First-principles data

## Cu4PbSiS4Se2 (Cm, no. 8), -3.6% biaxial strain in (001), no Poisson relaxation
GGA-PBEsol results
density of states within about 0.4 eV of the Fermi level: 0.280 states/eV per atom
energy relative to the unstrained cell: 28.19 meV/atom
mean in-plane stress, positive in tension: -6.904 GPa

## YAg2GeSe4 (Cm, no. 8)
r²SCAN results
interband ε2 (3 eV): 11
interband ε2 (5 eV): 7.3

## C8H8N2Se2 (C2/c, no. 15), under 3 GPa
SCAN0 results
theoretical smallest direct gap: 2.591 eV

## Ru-1212 (Sr2EuCu2RuO8) (P4/mmm, no. 123)
r²SCAN+U results
nearest neighbours (Cu–O): 1.93 Å
nearest neighbours (Ru–O): 1.93 Å
nearest neighbours (Eu–O): 2.44 Å
nearest neighbours (Sr–O): 2.74 Å

## TiCu3Zn9 (C2/m, no. 12)
r²SCAN results
formation energy: -0.1 eV per atom

## MgV(CO3)2 (R-3)
HSE results
theoretical band gap: 4.0 eV

## L12 Pd3Sn (Pm-3m)
r²SCAN results
shear modulus: 61.8 GPa
Young's modulus: 165 GPa
Poisson ratio: 0.34
density: 11.3 g/cm³
hydrostatic bulk modulus: 167 GPa
universal anisotropy index: 0.24

## Cs3NbSe3Te (R3m, no. 160)
r²SCAN results
density: 4.182 g/cm³
mean distance to the nearest neighbour: 2.892 Å
lattice constant a: 11.63 Å
lattice constant c: 8.704 Å
mean distance from Cs to its 13 nearest neighbours: 4.157 Å

## Ti2Sn2Te3SSe4 (P1), +1.2% shear strain between [010] and [001]
SevenNet-l3i5 (machine-learned potential) results
lowest optical phonon at the zone centre (negative if imaginary): 18.22 cm⁻¹

## Ti5Ir (P4/mmm, no. 123)
vdW-DF results
remark: doubtful: it includes the strain energy of another functional's geometry
formation energy: -0.3 eV per atom

## Ra2Fe2OSe2F2 (I4/mmm)
r²SCAN results
electron density of states mass: 14 m_e
effective density of conduction states at 300 K: 1.3e+21 per cm³
distance to the next conduction band of its spin: 0.51 eV
hole mass: 7.1 m_e
hole density of states mass: 7.8 m_e
effective density of valence states at 300 K: 5.4e+20 per cm³

## SrTbAl3O7 (Cmm2, no. 35)
r²SCAN results
mean Bader basin volume (Sr): 16.9 Å³
mean Bader basin volume (Tb): 14.4 Å³
mean Bader basin volume (Al): 3.5 Å³
mean Bader basin volume (O): 16.2 Å³

## Y2BC (C2/m, no. 12)
r²SCAN+rVV10 results
electrons outside the atoms per formula unit: 0.11

## ZrAu3 (Pmmn, no. 59)
r²SCAN results
highest mode slope: 2.7 cm-1/GPa
highest mode Gruneisen parameter: 2.40
least Gruneisen parameter of modes from 50 cm-1: 1.9
bulk modulus: 157 GPa

## YAuAgAl (Imm2, no. 44)
r²SCAN results
density of states within about 0.4 eV of the Fermi level: 0.364 states/eV per atom

## LiMnSnS4 (Imma)
r²SCAN results
field gradient's asymmetry (Sn): 0.26

## Ag2CuFeO4 (P2/m)
r²SCAN+U and HSE06 results
highest polar longitudinal frequency: 594 cm-1

## Pd8GeSb2 (C2/m, no. 12)
r²SCAN results
field gradient Vzz (Ge): -5.87 ×10²¹ V/m²
field gradient's asymmetry (Ge): 0.36
quadrupole coupling size (Ge): 27.8 MHz
highest NQR line (Ge): 4.59 MHz
field gradient Vzz (Sb): 3.61 ×10²¹ V/m²
field gradient's asymmetry (Sb): 0.44

## Li3LaP2 (P-3m1, no. 164)
r²SCAN + spin-orbit coupling results
valence split off energy: 0.068 eV
valence spin splitting: 0.00 meV
valence spin splitting coefficient α: 0.00 eV Å
conduction spin splitting: 0.00 meV
conduction spin splitting coefficient α: 0.00 eV Å

## TiPdCuGa (F-43m, no. 216)
GGA-PBEsol results
elastic constant C44: 86.91 GPa
Poisson's ratio (Hill average): 0.413

## SrPt2In (R-3m)
r²SCAN results
unscreened plasma energy of free electrons: 5.30 eV
least unscreened plasma energy over polarisations: 2.44 eV
lowest plasmon: 10.31 eV
plasmonic quality −ε1/ε2 at 633 nm: 0.92
sunlight absorbed by an opaque piece: 38 %
daylight through a 10 nm film: 49 %

## amorphous MgAl2O4, interstitial Cu
HSE results
remark: this method failed its lab check; a learned potential made the glass
standard deviation over sites of the transition level above valence band (+2/+1): 0.39 eV
standard deviation over sites of the transition level above valence band (+1/0): 0.41 eV
standard deviation over sites of the transition level above valence band (0/-1): 0.40 eV
standard deviation over sites of the transition level above valence band (+1/-1): 0.37 eV

## Mn4CoRu (Cmmm, no. 65)
r²SCAN results
resistivity times mean free path along worst axis: 22.7 ×10⁻¹⁶ Ω m²
spin polarisation of current: -8 %

## PdCu2Au (I4/mmm, no. 139)
r²SCAN results
formation energy: -0.1 eV per atom

## Fe3Zn (Cmmm)
r²SCAN results
largest spin moment within a sphere: 2.82 μB

## NaGaTe2 (I4/mcm, no. 140)
AMSET without the carriers' screening of phonons (r²SCAN's bands fitted to HSE06's, with spin-orbit coupling) results
mobility of electrons at 600 K by AMSET: 49 cm²/(V s)
peak power factor with electrons at 600 K by AMSET: 4.2 μW/(cm K²)
Seebeck coefficient with 10¹⁹ electrons per cm³ at 600 K by AMSET: -216 μV/K
peak figure of merit with electrons at 600 K for an assumed lattice: 0.20
mobility of electrons at 600 K by AMSET along the second-best axis: 46 cm²/(V s)
rate at which polar phonons scatter electrons in the pure crystal at 600 K: 144.0 per ps

## ZrTe2 (P63mc, no. 186)
rev-vdW-DF2 results
density of states within about 0.2 eV of the Fermi level: 0.344 states/eV per atom

## Immm Nb3B4(001) on Pnnm FeP2(010)
r²SCAN+rVV10 with HSE06 band edges results
remark: this method failed a lab check: a barrier's change between two metals on one substrate
electron barrier: 0.386 eV
hole barrier: 1.23 eV

## brownmillerite Sr2Fe2O5 (Pbcm, no. 57)
r²SCAN+U results
energy above hull: 0.0 meV/atom
density: 4.98 g/cm³

## Rb2HfF6 (P-3m1, no. 164)
r²SCAN results
electron mass (in the ab plane): 0.92 m_e
electron mass (along c): 0.88 m_e

## AgNb3O8 (Ibam, no. 72)
GW (G0W0 from r²SCAN) results
quasiparticle weight at valence top: 0.74
quasiparticle weight at conduction bottom: 0.78

## Ag2Ga2TeS3 (C2, no. 5)
r²SCAN results
volume: 24 Å³ per atom